Compound, Symmetry, Functional, Average second-order on-site IFC of Ag atoms [N/m], Average second-order on-site IFC of Ir atoms [N/m], Average second-order on-site IFC of S atoms [N/m]
AgIrS2, "P21/m, #11", DFT-r2SCAN, 79, 352, 221